{"compound": "MgHf2Zn3", "space_group": "P4/mmm", "method": "r2SCAN", "electrons per atom (filled shells, Hf 5d)": 3.6, "band centre from the Fermi level (filled shells, Hf 5d) [eV]": -1.81, "electrons per atom (filled shells, Zn 3d)": 9.9, "band centre from the Fermi level (filled shells, Zn 3d) [eV]": -7.37}